formula & symmetry & system & theory & remark & result \\
\hline
CsPbPSe4 & P21/m & - & r²SCAN+rVV10 & - & formation energy -0.7 eV/atom \\
Ba2MgB6O12 & R-3 & Be(B) center, under the most favorable growth conditions for the defect & r²SCAN with HSE06 band edges & further charges may be stable & formation energy with Fermi level at valence band top (charge 0) 2.50 eV; formation energy with Fermi level at valence band top (charge -1) 4.21 eV \\
(1 0 0)-oriented SrCu2S2 surface & I41/amd & - & r²SCAN & may be polar & surface energy 0.6 J/m2 \\
Ag2MnCr2Se6 & C2/m & - & r²SCAN & - & formation energy -0.6 eV/atom \\
CrNi6Al & P4/mmm & - & r²SCAN & - & elastic constant (C11) 271 GPa; elastic constant (C12) 164 GPa; elastic constant (C13) 163 GPa; elastic constant (C33) 272 GPa; elastic constant (C44) 144 GPa; elastic constant (C66) 143 GPa \\
orthorhombic ditungsten carbide & - & - & the Boltzmann equation for a metal (on r²SCAN's electron-phonon coupling, with PBEsol's spin-orbit correction) & - & mean free path of electrons at 300 K in r2SCAN, with any correction for spin-orbit coupling 3.1 nm; phonon-limited resistivity at 300 K in r2SCAN, with any correction for spin-orbit coupling 45.88 μΩ cm; resistivity at 300 K of a square wire 8 nm wide in r2SCAN, with any correction for spin-orbit coupling 51.8 μΩ cm; Drude lifetime of the electrons at 300 K in r2SCAN, with any correction for spin-orbit coupling 5.7 fs; ratio of the highest to the lowest resistivity by direction in r2SCAN, with any correction for spin-orbit coupling 1.55; phonon-limited resistivity at 300 K along the best direction in r2SCAN, with any correction for spin-orbit coupling 39.65 μΩ cm \\
LaMg4Pt2 & P42/mnm & - & r²SCAN & - & volume 21 Å³/atom \\
Sr3CaRhO6 & R-3c & - & PBEsol+U & - & highest polar longitudinal frequency 581 cm-1 \\